Computed values

At the r²SCAN level, NiYBC [P4/nmm, tetragonal] shows a highest vibration at Γ, without the longitudinal shift of 1113 cm⁻¹, a lowest optical vibration of 123 cm⁻¹ and a frequency of Y in step with its own copies of 161.8 cm⁻¹.

According to r²SCAN, TiZr3Pb4O12 [Pm, monoclinic] has a highest vibration at Γ, without the longitudinal shift of 774 cm⁻¹, a strongest Raman line between 120 and 400 cm⁻¹ of 146 cm⁻¹, a scattering efficiency of the strongest Raman line between 120 and 400 cm⁻¹ of 300.4 10⁻⁹ per cm and steradian, a share of the strongest Raman line between 120 and 400 cm⁻¹ in the spectrum's area of 16 % and a scattering efficiency of all the Raman lines between 120 and 400 cm⁻¹, longitudinal ones aside of 1128.6 10⁻⁹ per cm and steradian.